{"compound": "MgO", "system": "under biaxial strain of -1.2% in the (111) plane", "method": "GGA-PBEsol", "calculated E_g (direct) [eV]": 4.781, "lab value": "unstrained MgO (Fm-3m): band gap = 7.8 eV (direct)"}
{"compound": "ScBiFe2O6", "space_group": "R3", "method": "revTPSS", "calculated E_g (direct) [eV]": 1.196}